First-principles data

SrCuCrAs2 in I-4m2, (100) surface, 4.0 Å film
functional: PBEsol+DMFT
long-time d-shell moment in the paramagnet (maximum over sites): 3.655 μB
max. d-shell μ_inst: 3.847 μB

V₅Mo in P2/m
functional: PBEsol+DMFT
long-time d-shell moment in the paramagnet (maximum over sites): 0.341 μB
max. d-shell μ_inst: 1.927 μB
mass enhancement m*/m: 1.315

Ti6Y2N in P-3m1
functional: PBEsol+DMFT
long-time d-shell moment in the paramagnet (maximum over sites): 0.210 μB
max. d-shell μ_inst: 1.639 μB
mass enhancement m*/m: 1.230

CoNi₂In in P4/mmm
functional: PBEsol+DMFT
long-time d-shell moment in the paramagnet (maximum over sites): 1.626 μB
max. d-shell μ_inst: 1.853 μB